Simulation summary

Task: estimate the GGA-PBEsol result for YSc4N4 (space group I4/m).
Answer: cell volume V 238.0 Å³ and number of atoms in the cell 18

Task: estimate the DFT-LDA result for PbSiGe2 (space group P3m1).
Answer: unit cell volume 207.2 Å³ and number of atoms in the cell 8

Q: What does rVV10 give for VSnSSe3 (space group Cm) (remark: doubtful: it relaxed to a cell whose proportions differ from the given one's by over 8%)?
A: The cell volume V (12 atoms) is 281.9 Å³.

Task: estimate the GGA-PBE result for RuSi2 (space group Fm-3m).
Answer: unit-cell volume 183.0 Å³ and number of atoms in the cell 12